Simulation summary

According to DFT-r2SCAN, Ca₄Al₂Sb₂Se₃ [No. 166] has a magnetic moment per formula unit of 0.00 μB.

According to vdW-DF3-opt2, InGe₂SCl [No. 156] has a total magnetic moment of 0.00 μB/formula unit.